DFT results

compound  space group  case  theory  remark  result
BeCdGeS₃O  P1  biaxially strained by +2% in the (010) plane  PBEsol  -  energy difference ΔE with respect to the unstrained lattice 4.771 meV/atom; mean in-plane stress σ_∥ (positive = tensile) 2.044 GPa
C₁₃H₁₁ClO₃S  P1̄  -  r2SCAN+rVV10  -  d_NN(C–H) 1.08 Å; shortest C–C bond length 1.38 Å; d_NN(C–O) 1.39 Å; d_NN(O–S) 1.43 Å; d_NN(C–Cl) 1.73 Å
Sr₂TaWO₆  Fm3̄m  -  r2SCAN+U  -  principal component of the electric field gradient at the tantalum site -0.45 ×10²¹ V/m²; asymmetry parameter of the electric field gradient at Ta 0.00; Ta quadrupolar coupling constant C_Q (absolute value) 34.6 MHz; highest pure quadrupole resonance frequency of tantalum 7.41 MHz; principal component of the electric field gradient at the oxygen site 2.29 ×10²¹ V/m²; asymmetry parameter of the electric field gradient at O 0.16
VB₂O₄  C2/c  neutral missing vanadium atom, V-rich growth conditions  r2SCAN+U  -  defect formation enthalpy ΔH_f 2.65 eV
C₁₄H₁₅FO₃S  P1̄  -  HSE06  -  computed smallest valence-to-conduction band separation at the same k-point 4.40 eV; computed band gap with SOC 4.36 eV
SrMg₂Sb₁.₄₇₆As₀.₅₂₄  P3̄m1  chemically disordered alloy  HSE06  -  computed band gap with SOC 1.40 eV; computed min. direct E_g (sampled k-points) 2.27 eV; computed bandgap bowing coefficient b 0.19 eV
LiBeN  P6₃/mmc  -  PET-OMat-S (machine-learned potential)  -  ΔE_f -0.89 eV per atom
CuZnMo₂O₈  P1  -  r2SCAN  -  K/μ 2.70; longitudinal acoustic velocity 4.83 km/s; shear wave velocity 2.40 km/s; mean sound speed 2.70 km/s; T_D 331 K; lower limit of lattice thermal conductivity 0.91 W m⁻¹ K⁻¹
film of YGa₂ on Si(110)  -  -  r2SCAN with HSE06 band edges  this method failed its lab check  n-type Schottky barrier 0.41 eV; p-type Schottky barrier 0.71 eV
CrTiSbO₆  Cmm2  -  r2SCAN+U  -  G 118 GPa; elastic modulus (E) 300 GPa
kesterite AZTS  -  -  an optimally tuned hybrid with spin-orbit coupling  -  computed band gap 1.94 eV
L21 HfRu₂Sn  -  -  LDA  -  computed band gap 0.00 eV